Simulation summary

1. MoO$_3$/MgAl$_2$S$_4$ heterobilayer: HSE06 with r2SCAN's spin-orbit shift (remark: unreliable, as it has next to no gap) computed lower sheet's gap 3.02 eV, computed upper sheet's gap 3.04 eV
2. HfNCl/ZrNI heterobilayer: HSE06 with r2SCAN's spin-orbit shift computed lower sheet's gap 1.17 eV, computed upper sheet's gap 3.37 eV